With DFT (r2SCAN), we obtain for Ni8Si2B (space group C2/m) an orbital-resolved DOS at E_F for Ni 3d (eV⁻¹ per Ni atom) of 0.64, an orbital-resolved DOS at E_F for Si 3p (eV⁻¹ per Si atom) of 0.24 and an orbital-resolved DOS at E_F for B 2p (eV⁻¹ per B atom) of 0.24.

Calculations on Au3 Ru1 Sc4 (space group #123) with DFT (r2SCAN) yield an orbital-resolved DOS at E_F for Sc 3d (eV⁻¹ per Sc atom) of 0.59, an orbital-resolved DOS at E_F for Ru 4d (eV⁻¹ per Ru atom) of 0.29 and an orbital-resolved DOS at E_F for Au 5d (eV⁻¹ per Au atom) of 0.098.